{"formula": "Rb2TlInH4", "sg": "Pmmn, #59", "xc": "HSE06 hybrid DFT", "magnetic moment [μB per formula unit]": 0.00}
{"formula": "Ba3IrO6", "sg": "P21/c, #14", "xc": "r2SCAN meta-GGA", "magnetic moment [μB per formula unit]": 0.00}
{"formula": "Cs2MoF6", "sg": "P-3m1, #164", "xc": "BLYP", "magnetic moment [μB per formula unit]": 2.00}
{"formula": "Ta2Co5Rh", "sg": "P4/mmm, #123", "xc": "r2SCAN meta-GGA", "magnetic moment [μB per formula unit]": 3.66}
{"formula": "CsZnInTe3", "sg": "C2/c, #15", "xc": "r2SCAN+rVV10", "magnetic moment [μB per formula unit]": 0.00}
{"formula": "Rb2PtI6", "sg": "Fm-3m, #225", "xc": "r2SCAN+rVV10", "magnetic moment [μB per formula unit]": 0.00}
{"formula": "Mn3HgSe2Te2", "sg": "P3m1, #156", "xc": "MS2", "remark": "not the ground state", "magnetic moment [μB per formula unit]": 15.00}
{"formula": "RbLiScHfO3N", "sg": "Pmma, #51", "xc": "r2SCAN+rVV10", "magnetic moment [μB per formula unit]": 0.00}
{"formula": "SrInGaAs2", "sg": "P-3m1", "xc": "r2SCAN+rVV10", "magnetic moment [μB per formula unit]": 0.00}
{"formula": "YAlO3 perovskite", "xc": "r2SCAN0", "magnetic moment [μB per formula unit]": 0.00}
{"formula": "Ni6Cu5Zn", "sg": "Immm, #71", "xc": "r2SCAN meta-GGA", "magnetic moment [μB per formula unit]": 1.70}
{"formula": "Ti2CoNiIr2Al2", "sg": "P-4m2", "xc": "r2SCAN meta-GGA", "magnetic moment [μB per formula unit]": 0.00}
{"formula": "KNi2F8", "sg": "P-1, #2", "xc": "r2SCAN+rVV10", "remark": "the magnetic order is undecided", "magnetic moment [μB per formula unit]": 1.00}
{"formula": "Nb2Co4Al3", "sg": "P-3m1, #164", "xc": "r2SCAN meta-GGA", "remark": "another spin order may be lower", "magnetic moment [μB per formula unit]": 5.42}
{"formula": "Na3YPu2S6", "sg": "C2/m, #12", "xc": "r2SCAN meta-GGA", "magnetic moment [μB per formula unit]": 10.00}
{"formula": "Co2TiTe3", "sg": "P21/m", "xc": "r2SCAN+rVV10", "magnetic moment [μB per formula unit]": 0.00}
{"formula": "InTaS4", "sg": "P2/c, #13", "xc": "r2SCAN+rVV10", "magnetic moment [μB per formula unit]": 0.00}
{"formula": "HfTa2Sn3", "sg": "Fmmm, #69", "xc": "r2SCAN meta-GGA", "magnetic moment [μB per formula unit]": 0.00}
{"formula": "LuMoO4", "sg": "C2/c", "xc": "r2SCANh", "magnetic moment [μB per formula unit]": 0.00}
{"formula": "Li3MgPd2Ge2", "sg": "R-3m", "xc": "r2SCAN meta-GGA", "magnetic moment [μB per formula unit]": 0.00}
{"formula": "NaB3C", "sg": "P4/mbm, #127", "xc": "r2SCAN meta-GGA", "magnetic moment [μB per formula unit]": 0.00}
{"formula": "La2SiSb", "sg": "Cmcm", "xc": "r2SCAN meta-GGA", "magnetic moment [μB per formula unit]": 0.00}
{"formula": "LuRh3", "sg": "Pm-3m, #221", "xc": "r2SCAN meta-GGA", "magnetic moment [μB per formula unit]": 0.00}
{"formula": "NiZnAsBr", "sg": "P21/m", "xc": "r2SCAN+rVV10", "magnetic moment [μB per formula unit]": 0.00}
{"formula": "Sc2RuIn", "sg": "Fm-3m, #225", "xc": "DFT (PBE)", "magnetic moment [μB per formula unit]": 0.00}
{"formula": "cubic GeTe", "xc": "r2SCAN meta-GGA", "magnetic moment [μB per formula unit]": 0.00}
{"formula": "Ba2LuCu3O6", "sg": "P4/mmm", "xc": "r2SCAN meta-GGA", "magnetic moment [μB per formula unit]": 0.00}
{"formula": "Zr36WAl17C18", "sg": "P-6m2, #187", "xc": "DFT (PBEsol)", "magnetic moment [μB per formula unit]": 0.00}
{"formula": "Pt17WO36", "sg": "P-3m1, #164", "xc": "optB86b-vdW", "remark": "the magnetic order is undecided", "magnetic moment [μB per formula unit]": 2.00}
{"formula": "Cr3Ni", "sg": "Cmmm, #65", "xc": "r2SCAN meta-GGA", "magnetic moment [μB per formula unit]": 0.00}
{"formula": "GaC2H6TeCl", "sg": "P1, #1", "xc": "r2SCAN+rVV10", "magnetic moment [μB per formula unit]": 0.00}
{"formula": "Mg2CdSe3", "sg": "Cc", "xc": "HSEsol", "magnetic moment [μB per formula unit]": 0.00}